Computed values

Within r2SCAN+rVV10, Mg1 Mn4 Se5 (I-4, No. 82) is found to have a μ₀M (noncollinearity allowed) of 0.00 T and an E_FM − E_min (minimum over collinear and non-collinear orders) of 122 meV per magnetic atom.